Computed values

Q: What does r²SCAN give for ordered Mg$_{0.5}$Zn$_{0.5}$Pt$_3$ (P4/mmm, No. 123)?
A: The CIELAB lightness L* is 85, the CIELAB red-green coordinate a* is -4, the CIELAB b* is 1 and the CIELAB chroma is 4.

Task: estimate the r²SCAN result for VCrRuGa (F$\bar{4}$3m, No. 216).
Answer: CIELAB lightness L* 77, CIELAB red-green coordinate a* 2, CIELAB b* -2 and CIELAB chroma 3

Q: What does r²SCAN give for Ti$_3$Ta$_3$Ir$_2$ (R32, No. 155)?
A: The CIELAB lightness L* is 84, the CIELAB red-green coordinate a* is -2, the CIELAB b* is 0.00 and the CIELAB chroma is 2.

Task: estimate the r²SCAN result for Hf4AlC2Sb (P-6m2).
Answer: CIELAB lightness L* 77, CIELAB red-green coordinate a* 0.00, CIELAB b* 9 and CIELAB chroma 9

Q: What does r²SCAN give for Fe$_5$IrSi$_2$ (P$\bar{4}$m2, No. 115)?
A: The CIELAB lightness L* is 80, the CIELAB red-green coordinate a* is -2, the CIELAB b* is 3 and the CIELAB chroma is 4.

Task: estimate the r²SCAN result for Ca$_2$RuAl$_3$ (R$\bar{3}$m, No. 166).
Answer: CIELAB lightness L* 80, CIELAB red-green coordinate a* -1, CIELAB b* 1 and CIELAB chroma 1

Task: estimate the r²SCAN result for YPdSi$_3$ (I4mm, No. 107).
Answer: CIELAB lightness L* 80, CIELAB red-green coordinate a* 0.00, CIELAB b* -1 and CIELAB chroma 1

Task: estimate the r²SCAN result for Ag$_4$Zn (Immm, No. 71).
Answer: CIELAB lightness L* 94, CIELAB red-green coordinate a* 0.00, CIELAB b* 7 and CIELAB chroma 7